Computed values

| Compound | Symmetry | System | Theory | Remark | Highest-frequency Γ mode without LO–TO splitting [cm^-1] |
|---|---|---|---|---|---|
| RbGe | No. 189 | - | GGA-PBEsol | without LO-TO splitting | 349 |
| ZnIn₂Se₄ | No. 160 | - | vdW-DF-cx | without LO-TO splitting | 235 |
| ScZrGa | No. 107 | - | HSE12 | without LO-TO splitting | 246 |
| Cu2HgSnTe2S2 | C2 | - | r2SCAN+rVV10 | without LO-TO splitting | 314 |
| Ge₂B₂O₅ | No. 1 | - | r²SCAN | without LO-TO splitting | 1367 |
| ordered ScAl₀.₅Ga₀.₅ | No. 225 | - | r²SCAN | without LO-TO splitting | 286 |
| NiAs-type PtSn | P63/mmc | - | r²SCAN | without LO-TO splitting | 188 |
| CuZr2As3 | P-4m2 | - | HSE | without LO-TO splitting | 258 |
| BaCaPbBi | No. 47 | - | rev-vdW-DF2 | without LO-TO splitting | 132 |
| hexagonal LiMnBO₃ | - | - | r2SCAN+U | without LO-TO splitting | 1342 |
| BiNiCrO₅ | No. 2 | - | r2SCAN+U | without LO-TO splitting | 854 |
| CuSn4 | Ccce | +1% uniaxial strain along [010] | PET-MAD-S 1.6 (machine-learned potential) | doubtful; without LO-TO splitting | 158 |
| HgCdSTe | R3m | -2% biaxial strain in the (0001) plane | r²SCAN | without LO-TO splitting | 259 |
| NH₄VO₃ | No. 57 | - | r2SCAN+rVV10 | has imaginary modes; without LO-TO splitting | 3423 |
| ZnBeGe₂N₄ | No. 82 | - | r²SCAN | without LO-TO splitting | 765 |
| Ag₂Cu₃ | No. 166 | - | GGA-PBEsol | without LO-TO splitting | 246 |